Simulation summary

MACE-MPA-0 (machine-learned potential) gives CrMn3Te4 (space group C2/m) a volume of the conventional unit cell of 377.8 Å³ and a number of atoms in the cell of 16. DFT-PBEsol gives Ta2NbPd (space group P4/mmm) a volume of the conventional unit cell of 66.91 Å³ and a number of formula units Z of 1.